Computed values

| compound | theory | remark | result |
|---|---|---|---|
| two-layer ReSeS | r2SCAN+rVV10 | - | normal stiffness K_n 54.2 GPa/nm; interfacial shear stiffness 13.9 GPa/nm; interlayer distance between facing atomic planes 2.61 Å |
| two-layer TaOsSe4 | r2SCAN+rVV10 | - | normal stiffness K_n 58.0 GPa/nm; interfacial shear stiffness 19.6 GPa/nm; interlayer distance between facing atomic planes 2.70 Å |
| bilayer BaSnF4 | r2SCAN+rVV10 | this method failed a lab check: normal stiffness | normal stiffness K_n 37.8 GPa/nm |
| two-layer NbNi2Te3 | r2SCAN+rVV10 | - | normal stiffness K_n 55.3 GPa/nm; interfacial shear stiffness 14.6 GPa/nm; interlayer distance between facing atomic planes 3.12 Å |
| two-layer PtTe2 | r2SCAN+rVV10 | - | normal stiffness K_n 91.3 GPa/nm; interfacial shear stiffness 64.1 GPa/nm; interlayer distance between facing atomic planes 2.61 Å |
| two-layer NiTe | r2SCAN+rVV10 | - | normal stiffness K_n 106.3 GPa/nm; interfacial shear stiffness 30.0 GPa/nm; interlayer distance between facing atomic planes 2.972 Å |